Calculations on LiReO3 (R3c) with DFT (r2SCAN) yield a mean Bader charge (Li) of 0.91 e, a mean Bader charge (Re) of 2.60 e and a mean Bader charge (O) of -1.17 e.
Calculations on ZnPt4Y2Si3 (P-4m2) with DFT (r2SCAN) yield a formation energy of -1.1 eV per atom.
Calculations on Mg2NiPdGe2 (Ibam) with DFT (r2SCAN) yield a nearest neighbours (Ni–Ge) of 2.41 Å, a nearest neighbours (Pd–Ge) of 2.58 Å and a nearest neighbours (Mg–Ge) of 2.74 Å.
With r2SCAN with HSE06 band edges, we obtain for the yttrium vacancy (V_Y) in Sc2YN3 (P-3m1) a transition level above valence band (+3/-3) of 0.20 eV and a transition level below conduction band (+3/-3) of 0.72 eV.
With DFT (r2SCAN), we obtain for Ta4BAs (P4/mcc) a quadrupole coupling size (B) of 1.14 MHz, a highest NQR line (B) of 0.570 MHz, a field gradient Vzz (As) of 16.2 ×10²¹ V/m², a field gradient's asymmetry (As) of 0.00, a quadrupole coupling size (As) of 122 MHz and a highest NQR line (As) of 60.9 MHz.
Calculations on lanthanum replacing calcium (La_Ca) in CaGeB2O6 (R-3) (in the growth regime where the defect forms most readily) with r2SCAN with HSE06 band edges yield a formation energy with Fermi level in mid gap of 0.47 eV.
Calculations on PtRhLaCa (Amm2) with MACE-MPA-0 (machine-learned potential) yield a lowest optical phonon at the zone centre (negative if imaginary) of 61.03 cm⁻¹.
With PET-OMat-S (machine-learned potential), we obtain for WCo2Si3 (P-4m2) a lowest optical phonon at the zone centre (negative if imaginary) of 193.2 cm⁻¹.
With r2SCAN+U, we obtain for CoCuF5 (C2/c) an energy above hull of 22 meV/atom and a density of 4.15 g/cm³.
Calculations on ZnMnGe (P4/nmm) with PBEsol+DMFT at 600 K with a fixed double counting, paramagnetic yield a paramagnet's gap by DMFT of 0.0 eV, a largest instantaneous local moment along one axis by DMFT of 3.01 μB and a paramagnet's largest lasting local moment along one axis by DMFT of 2.59 μB.
With r2SCAN+rVV10, we obtain for ZrTiSi (I4/mmm) a density of states within about 0.2 eV of the Fermi level of 0.909 states/eV per atom.
Calculations on RhIrV2 (Cmmm) (2/2 superlattice) with r2SCAN+SOC yield a density of states within about 0.4 eV of the Fermi level of 0.690 states/eV per atom.
With r2SCAN+rVV10, we obtain for a SrGeS3(100) slab (C2/m) (Sr-terminated, with 2 S beneath) a surface energy of 0.4 J/m².
With r2SCAN+rVV10, we obtain for AgNdBaTe2Se (Cmcm) a field gradient Vzz (Ag) of -1.23 ×10²¹ V/m², a field gradient's asymmetry (Ag) of 0.31, a field gradient Vzz (Ba) of -1.30 ×10²¹ V/m², a field gradient's asymmetry (Ba) of 0.64, a quadrupole coupling size (Ba) of 7.43 MHz and a highest NQR line (Ba) of 3.96 MHz.
Calculations on a randomly mixed alloy of Nb0.75Mn0.25B2 (P6/mmm) with DFT (r2SCAN) yield a volume of 9 Å³ per atom.
With r2SCAN with hybrid band edges, we obtain for the a-La0.8Al0.2O1.29N0.14/4H-SiC heterojunction (remark: a learned potential made the glass) a hole barrier of 0.794 eV.
With DFT (r2SCAN), we obtain for MgLa2FeO6 (R-3) a magnetic moment of 0.4 μB per atom.
Calculations on ScPd6Sn2 (C2/m) with DFT (r2SCAN) yield an elastic constant (C11) of 192 GPa, an elastic constant (C12) of 128 GPa, an elastic constant (C13) of 116 GPa, an elastic constant (C22) of 183 GPa, an elastic constant (C23) of 130 GPa and an elastic constant (C33) of 213 GPa.
Calculations on YZn2Ge (P4/mmm) (+2.4% biaxial strain in the (001) plane) with PET-OMAD-S (machine-learned potential) (remark: without LO-TO splitting) yield a highest zone-center phonon of 210 cm⁻¹.
Calculations on LuTaO4 (P2/c) (on the lattice of GaTaO4) with DD-RSH-CAM yield a calculated smallest direct gap of 7.116 eV.
With r2SCAN+U, we obtain for Mn4Bi3LaO12 (Pm) a nearest neighbours (Mn–O) of 1.92 Å, a nearest neighbours (Bi–O) of 2.30 Å and a nearest neighbours (La–O) of 2.43 Å.
Calculations on C26H30O10 (P-1) with DFT (r2SCAN) yield a r2SCAN gap without the coupling of 2.40 eV.
Calculations on HfS2 on SnSe with r2SCAN+rVV10 with HSE06 band edges (remark: unreliable, as it has next to no gap; this method failed a lab check: barrier for holes) yield a hole barrier from the lower sheet into the upper of 1.663 eV.
With DFT (PBEsol), we obtain for As2SO5 (Cm) (at 5 GPa) (remark: doubtful: it relaxed to a cell whose proportions differ from the given one's by over 8%) a calculated smallest direct gap of 2.890 eV.